First-principles data

| Formula | Symmetry | Case | Method | Remark | Result | expt. |
|---|---|---|---|---|---|---|
| Nd6O7Se2 | P-3m1 | (01-13)-oriented surface | DFT (r2SCAN) | 4f levels left out | E_vac − E_VBM 4.56 eV | - |
| Cr2Ti3V(PO4)6 | P1 | - | r²SCAN+U | - | μ_0M_s 0.13 T | - |
| ScSI | Pmmn | - | r²SCAN+rVV10 | - | average net Bader charge per Sc atom 1.85 e; average net Bader charge per S atom -1.26 e; average net Bader charge per I atom -0.59 e | - |
| V4WRh | C2/m | - | DFT (r2SCAN) | - | mean atomic volume 13.7 Å³ per atom | - |
| KNdGeS4 | P21 | (001)-oriented surface, outermost layer K, subsurface S | r²SCAN+rVV10 | - | surface energy per unit area 0.25 J/m^2 | - |
| CrAsSe4 | C2/m | - | r²SCAN+rVV10 | metallic, and in good metals electrons carry most of the heat | K/G 2.29; longitudinal wave velocity 3.21 km s⁻¹; transverse wave speed cT 1.69 km s⁻¹; average sound velocity 1.88 km s⁻¹; Debye temp. 201 K; minimal lattice thermal conductivity (k_min) 0.47 W m-1 K-1 | - |
| a-Ga20Ge30Sb12Te38 (at.%) | - | - | DFT (r2SCAN) | a learned potential made the glass | static relative permittivity εr 21.5 | - |
| CuFe2Si | Fm-3m | - | DFT (r2SCAN) | doubtful | enthalpy of formation 0.04 eV per atom | - |
| Sc3SBr7 | P3m1 | - | r²SCAN+rVV10 shifted to the HSE06 gap | - | ordinary refractive index at 589 nm 2.19; refractive index n in the crystallographic c direction at λ = 589 nm 2.09 | - |
| AlPO4 | P21 | - | DFT (r2SCAN) | - | calculated density 2.47 g cm⁻³; energy relative to competing phases 245 meV per atom; cohesive energy 5.67 eV per atom | AlPO4 (berlinite, P3121): density 2.57 g/cm³ |
| HfCoAs2 | P4/nmm | - | DFT (r2SCAN) | - | reflectivity at 450 nm 54 %; reflectivity at 550 nm 55 %; reflectivity at 633 nm 59 %; reflectivity at 650 nm 60 % | - |
| Cs4GeS4 | P42/nmc | - | r²SCAN+rVV10 | - | me* (DOS) 1.2 m_0; 300 K effective density of conduction-band states NC 3.4e+19 cm^-3; energy of the next conduction band above the lowest one 0.01 eV; hole effective mass mh* 2.5 m_0; mdh* 6.4 m_0; effective density of states in the valence band at room temperature 4.1e+20 cm^-3 | - |